Sn$_{3}$Sr$_{5}$ (I4/mcm, #140)
functional: r2SCAN
strontium phonon band centre: 92 cm⁻¹
tin phonon band centre: 89 cm⁻¹